Computed values

rhombohedral Ag₃ZrBr₈ (R3̄m, #166) was studied in r2SCAN+rVV10, where its resistivity times mean free path along worst axis equals 153 ×10⁻¹⁶ Ω m² and its spin polarisation of current equals -98 %.

Within r²SCAN, hexagonal CeNiZn (P6̄2m, #189) is found to have a resistivity times mean free path along worst axis of 25.4 ×10⁻¹⁶ Ω m² and a spin polarisation of current of -41 %.

Within r²SCAN, Mn4Pd5Cu (Pmmm) is found to have a resistivity times mean free path along worst axis of 41.3 ×10⁻¹⁶ Ω m².

Pd6Ag5Te (Immm) was studied in r²SCAN, where its resistivity times mean free path along worst axis equals 21.1 ×10⁻¹⁶ Ω m².

Within r²SCAN, Ba2Pd5In3 (Ibam) is found to have a resistivity times mean free path along worst axis of 33.9 ×10⁻¹⁶ Ω m².

Within r²SCAN, orthorhombic Ba₄Pt₃Au (Pmm2, #25) is found to have a resistivity times mean free path along worst axis of 48.3 ×10⁻¹⁶ Ω m².

tetragonal La₂AgZn₃Sn₄ (P4̄m2, #115) was studied in r²SCAN, where its resistivity times mean free path along worst axis equals 99.1 ×10⁻¹⁶ Ω m².

Within r²SCAN, tetragonal Zr₂NbGe (P4/mmm, #123) is found to have a resistivity times mean free path along worst axis of 19.1 ×10⁻¹⁶ Ω m².

Within r²SCAN, tetragonal Pd₅Pt₂Cu (I4/mmm, #139) is found to have a resistivity times mean free path along worst axis of 9.92 ×10⁻¹⁶ Ω m².

Within r²SCAN, orthorhombic Ti₃Rh₂Si₃ (Cmcm, #63) is found to have a resistivity times mean free path along worst axis of 18.5 ×10⁻¹⁶ Ω m².

monoclinic Ca₆PdAg₃ (P2₁/m, #11) was studied in r²SCAN, where its resistivity times mean free path along worst axis equals 30.8 ×10⁻¹⁶ Ω m².

Within r²SCAN, orthorhombic ZrAgZnIn (Pmmm, #47) is found to have a resistivity times mean free path along worst axis of 13.9 ×10⁻¹⁶ Ω m².

monoclinic Y₃AgIn₃ (C2/m, #12) was studied in r²SCAN, where its resistivity times mean free path along worst axis equals 42.5 ×10⁻¹⁶ Ω m².

Within r²SCAN, orthorhombic Ti₆PtC₄ (Cmcm, #63) is found to have a resistivity times mean free path along worst axis of 53.3 ×10⁻¹⁶ Ω m².

tetragonal SrAu₂Bi₂ (I4/mmm, #139) was studied in r2SCAN+rVV10, where its resistivity times mean free path along worst axis equals 120 ×10⁻¹⁶ Ω m².

hexagonal HfTiInC (P6₃mc, #186) was studied in r²SCAN, where its resistivity times mean free path along worst axis equals 79.1 ×10⁻¹⁶ Ω m².

tetragonal MoRh₃Zn₂ (P4/mmm, #123) was studied in r²SCAN, where its resistivity times mean free path along worst axis equals 14.1 ×10⁻¹⁶ Ω m².

Within r²SCAN, orthorhombic LaAu₃Ga₃ (Pmmn, #59) is found to have a resistivity times mean free path along worst axis of 21.8 ×10⁻¹⁶ Ω m².

Within r²SCAN, hexagonal SmAuGe (P6₃mc, #186) is found to have a resistivity times mean free path along worst axis of 128 ×10⁻¹⁶ Ω m².

monoclinic Cu₆Au₃Ga (P2₁/m, #11) was studied in r²SCAN, where its resistivity times mean free path along worst axis equals 12.0 ×10⁻¹⁶ Ω m².

Within r²SCAN, tetragonal Hf₅ZrFe₄ (P4/mmm, #123) is found to have a resistivity times mean free path along worst axis of 92.5 ×10⁻¹⁶ Ω m².

Within r²SCAN, orthorhombic NbCrCo (Amm2, #38) is found to have a resistivity times mean free path along worst axis of 19.5 ×10⁻¹⁶ Ω m² and a spin polarisation of current of 6 %.

monoclinic Hf₂Ti₄Al₃C₃ (C2/c, #15) was studied in r²SCAN, where its resistivity times mean free path along worst axis equals 55.5 ×10⁻¹⁶ Ω m².

Within r²SCAN, Zr2Ni6Ge (P-3m1) is found to have a resistivity times mean free path along worst axis of 15.8 ×10⁻¹⁶ Ω m².